When Sc3Cu4Si4 [Immm] is calculated with r2SCAN, the total magnetic moment is 0.00 μB/formula unit. We ran r2SCAN+rVV10 on Cd2Sn2As3P [C2] and found that its total magnetic moment is 0.00 μB/formula unit. When Cu2Au2Te5Se [Pmmn] is calculated with r2SCAN, the total magnetic moment is 0.00 μB/formula unit. We ran r2SCAN on Zr4Mn3Rh [P4/mmm] (remark: another spin order may be lower) and found that its total magnetic moment is 6.77 μB/formula unit. We ran r2SCAN on MgHg2ZnS4 [I-4] and found that its total magnetic moment is 0.00 μB/formula unit. We ran r2SCAN on FeS (ferrous sulfide) [P4/nmm] (remark: not the ground state; doubtful: it relaxed to a cell whose proportions differ from the given one's by over 8%) and found that its total magnetic moment is 3.81 μB/formula unit. When MgZr3N [Pm-3m] is calculated with revTPSS, the total magnetic moment is 0.00 μB/formula unit. When TlY(CO3)2 [R-3] is calculated with r2SCAN, the total magnetic moment is 0.00 μB/formula unit. When Cs2Ir2PtGe3 [Cmcm] is calculated with r2SCAN, the total magnetic moment is 0.00 μB/formula unit. We ran r2SCAN on Zr2AuZn16 [R3m] and found that its total magnetic moment is 0.00 μB/formula unit. When Al2GeSiAs2O12 [Cmm2] is calculated with r2SCAN, the total magnetic moment is 0.00 μB/formula unit. When ilmenite ferrous titanate is calculated with AM05, the total magnetic moment is 4.0 μB/formula unit. When Cs6GaSb3 [P21/m] is calculated with r2SCAN+rVV10, the total magnetic moment is 0.00 μB/formula unit. When NaCaMgAlS4 [Pc] is calculated with r2SCAN, the total magnetic moment is 0.00 μB/formula unit. When TiMn2Fe5 [I4/mmm] is calculated with MS-PBEl (remark: doubtful; another spin order may be lower), the total magnetic moment is 4.6 μB/formula unit. When Ni3Pd5Ag [I4mm] is calculated with r2SCAN, the total magnetic moment is 4.27 μB/formula unit.